| formula | case | theory | remark | result |
|---|---|---|---|---|
| corundum alumina | Si_i diffusion, neutral | RPA+ on HSE06's orbitals | this method missed its lab check | migration barrier in the (0 0 1) plane 2.15 eV |
| zincblende zinc telluride | Br_i diffusion, -1 charge state | HSE06 hybrid DFT | - | 3D migration barrier 0.88 eV |